First-principles data

Calculations on CuK$_2$Sb (Cmcm, #63) with r2SCANh yield a unit cell volume (16 atoms) of 520.2 Å³.
Calculations on Al$_8$GaIn$_3$As$_{12}$ (Cm, #8) with DFT (PBEsol) yield a unit cell volume of 1157 Å³, a number of atoms in the cell of 48 and a volume per atom of 24.10 Å³.
With PET-MAD-S 1.6 (machine-learned potential), we obtain for GaAlLi$_2$Te$_4$ (I$\bar{4}$, #82) a unit cell volume (16 atoms) of 480.0 Å³ and a volume per atom of 30.00 Å³.
With MACE-MPA-0 (machine-learned potential), we obtain for AlGaN$_2$ (Pmn2$_1$, #31) a unit cell volume of 89.46 Å³, a number of formula units Z of 2 and a volume per atom of 11.18 Å³.